Simulation summary

LaGa2 [Fd-3m, cubic] / DFT (r2SCAN) / average DOS within approximately ±0.2 eV of the Fermi level 0.516 states/eV per atom / polarization-averaged intraband plasma energy 3.943 eV / product of resistivity and electron mean free path, averaged over directions 15.77 10⁻¹⁶ Ω m²
ScSn2 [I4_1/amd, tetragonal] / DFT (r2SCAN) / density of states at the Fermi energy 0.47 per eV per atom
YRh4Zn8 [I4/mmm] / DFT (r2SCAN) / interband contribution to ε2 at 0.5 eV 122 / interband contribution to ε2 at 0.75 eV 45 / interband contribution to ε2 at 1 eV 28 / interband contribution to ε2 at 1.25 eV 17 / interband contribution to ε2 at 1.5 eV 12 / interband contribution to ε2 at 2 eV 10
CaLaIn2 [Fm-3m, cubic] / DFT (r2SCAN) / average Bader volume of Ca 15.6 Å^3 / average Bader volume of La 26.5 Å^3 / average Bader volume of In 38.5 Å^3
Ag6SeSF2 [P1] / DFT (r2SCAN) / ∂Eg/∂p -28.3 meV/GPa / theoretical bandgap volume deformation potential αV 1.23 eV / theoretical direct-gap volume deformation potential aV -0.19 eV / bulk modulus −V(∂P/∂V) 43.3 GPa
Zn(N3)2 [P2_1/c, monoclinic], v(N), site 4e at 0.41 0.57 0.82 / DD-RSH-CAM / trap level Et − Ev (+/0) 4.66 eV / trap depth Ec − Et (+/0) 2.33 eV / trap level Et − Ev (0/−) 5.76 eV / trap depth Ec − Et (0/−) 1.23 eV
KCu4AsS4 [P2_1, monoclinic], Cu(K) / r2SCAN with HSE06 band edges (remark: further charges may be stable) / trap level Et − Ev (0/2−) 1.71 eV / trap depth Ec − Et (0/2−) 0.54 eV
InTiTe2 [R3m] / r2SCAN+rVV10 / atomic volume 27.5 Å^3/atom
Cs3Sb2I9 [P63/mmc] / r2SCAN+rVV10 / energy above hull (E_hull) 0.0 meV per atom / energy of cohesion 2.54 eV per atom / mass density 4.73 g/cm³ / ΔEf with SOC -1.020 eV per atom
Au2SeCl2 [P-1] / r2SCAN+rVV10 shifted to the HSE06 gap / theoretical absorption onset energy minus bandgap 0.78 eV / direct absorption edge (α = 10 μm⁻¹) 1.41 eV / ideal solar cell efficiency for a 0.5 μm thick absorber with direct absorption only 7.2 %
K3Sr5Nb4V4O24 [C2, monoclinic] / DFT (r2SCAN) / atomic volume 12.2 Å^3/atom
Ti2Co2SnTe [I-42d] / r2SCAN+rVV10 / magnetic moment per atom 0.00 μB per atom
Li2WO4-IV / DFT (r2SCAN) / heat of formation -2.42 eV per atom [experimental value: Li2WO4 (trigonal, R-3): formation enthalpy = -1604 kJ/mol, or -2.375 eV/atom]
BaZnSe2 [Pnma, orthorhombic] / hybrid DFT (HSE06) / optical permittivity ε_opt 5.24 / index of refraction (n) 2.29 / linear birefringence 0.071 / reflectance in the transparent region below the gap 0.154 / optical polarizability 16.2 Å³ per formula unit
AgCuCdGeSe4 [I-4], Sb on Ge's site / r2SCAN+rVV10 with HSE06 band edges / no. of unpaired electrons for defect charge +1 0.00 / no. of unpaired electrons for defect charge 0 1
La2CuAl7 [P-4m2] / DFT (r2SCAN) / bulk resistivity times mean free path along the axis where the product is largest 42.5 ×10⁻¹⁶ Ω m²
Bi2InCrO6 [P21/c], (10-1) surface, ending in O over O / r2SCAN+U / surface formation energy 1.06 J m⁻²
BaSr2Al2Sn2 [Immm, orthorhombic] / DFT (r2SCAN) / λep 0.33 / proportion of the total e-ph coupling strength λ carried by the three lowest-lying branches 8 % / critical temperature for superconductivity 0.00 K / Tc^aniso 0.00 K / electronic specific heat coefficient γ including electron-phonon enhancement 6.7 mJ/(K² mol of formula units) / density of states at the Fermi level for both spins 0.31 per eV per atom
Ta4FeGe [P4/mcc, tetragonal] / r2SCAN with spin–orbit coupling / magnetic anisotropy energy (MAE) -1.8 meV per magnetic atom
AgInW2O8 [P2/c, monoclinic], v(O), site 4g at 0.15 0.13 0.62 / r2SCAN with HSE06 band edges / trap level Et − Ev (2+/+) 1.93 eV / trap depth Ec − Et (2+/+) 1.59 eV / trap level Et − Ev (+/0) 2.53 eV / trap depth Ec − Et (+/0) 0.99 eV / trap level Et − Ev (0/−) 2.76 eV / trap depth Ec − Et (0/−) 0.76 eV
BaCaRhIn2 [P4/mmm, tetragonal] / DFT (r2SCAN) / shear modulus 24.7 GPa / tensile modulus 63.8 GPa / Poisson ratio 0.29 / mass density 5.76 g/cm³ / bulk modulus −V(∂P/∂V) 50.8 GPa / universal anisotropy index A^U 2.4
VMo14Cr [P4/mmm, tetragonal] / DFT (r2SCAN) / ε′(633 nm) 0.58 / ε″(633 nm) 32
NbOsRh2 [C2/m, monoclinic] / hybrid DFT (HSE06) / average DOS within approximately ±0.4 eV of the Fermi level 0.496 states/eV per atom
Cu4Ni [I4/m, tetragonal] / hybrid DFT (HSE06) / atomic volume 11.6 Å^3/atom